First-principles data

CaPtAl in Pnma
functional: r²SCAN
volume of the conventional unit cell (Z = 4): 238.8 Å³

Au14SnSb in Amm2
functional: r²SCAN
unit cell volume (32 atoms): 618.6 Å³

orthorhombic Ba2SiO4
functional: SevenNet-0 (machine-learned potential)
unit cell volume: 466.4 Å³
number of atoms in the cell: 28

Bi-I
functional: PBEsol
volume of the conventional unit cell (hexagonal axes, 6 atoms): 206.3 Å³

Ti4CN3 in R-3m
functional: PET-OMAD-S (machine-learned potential)
unit cell volume (hexagonal axes, Z = 3): 226.1 Å³

Ag5AuSn2 in Amm2
functional: r²SCAN
conventional cell volume: 308.9 Å³
number of formula units Z: 2

AuSb2 in Fm-3m
functional: PET-MAD-S 1.6 (machine-learned potential)
volume of the conventional unit cell: 317.9 Å³
number of formula units Z: 4

Ge3TeSe2 in P-3m1
functional: optB86b-vdW
cell volume V: 304.3 Å³
number of atoms in the cell: 12

Ti3Ge in I-4
functional: r²SCAN
volume of the unit cell (Z = 8): 535.7 Å³
volume per atom: 16.74 Å³

MgCu2F12 in P-4m2
functional: rev-vdW-DF2
conventional cell volume: 200.0 Å³
number of atoms in the cell: 15

TaCoNiAl5 in Pmm2
functional: PBEsol
unit-cell volume (Z = 1): 110.0 Å³

Ba2P2Se6 in R-3
functional: r2SCAN+rVV10
cell volume V (hexagonal axes): 846.3 Å³
number of atoms in the cell: 30
volume per atom: 28.21 Å³

BaGd2ZnO5 in Pnma
functional: r2SCAN+D3
cell volume (36 atoms): 508.3 Å³
volume per atom: 14.12 Å³

NbO(AsO4) in Pna21
functional: r²SCAN
unit cell volume: 429.8 Å³
number of atoms in the cell: 28
volume per atom: 15.35 Å³

rock salt HfN in Fm-3m
functional: LDA
cell volume (Z = 4): 89.16 Å³

Mo2S2SeTe in Pm
functional: MACE-MPA-0+D3(BJ) (machine-learned potential)
cell volume: 120.5 Å³
number of formula units Z: 1

CoNi3Se4 in P-43m
functional: rVV10
conventional cell volume: 152.5 Å³
number of atoms in the cell: 8
volume per atom: 19.07 Å³

Ge2SbVO6 in Amm2
functional: PET-OMat-S (machine-learned potential)
cell volume: 339.7 Å³
number of formula units Z: 2

tetragonal WO3 in P4/ncc
functional: r²SCAN
cell volume: 216.5 Å³
number of atoms in the cell: 16

Al4SiC2 in Pm
functional: r²SCAN
unit cell volume (Z = 10): 923.3 Å³

SnO2 in Pnma
functional: SevenNet-0 (machine-learned potential)
unit cell volume (12 atoms): 146.1 Å³

LaTi2Sn in Cmcm
functional: r²SCAN
unit-cell volume: 394.1 Å³
number of formula units Z: 4

Ca4AuIn3 in Im-3m
functional: PBEsol
unit cell volume: 417.4 Å³
number of atoms in the cell: 16

Al4Pt2GaSi in P-6m2
functional: PBEsol
conventional cell volume: 127.4 Å³
number of formula units Z: 1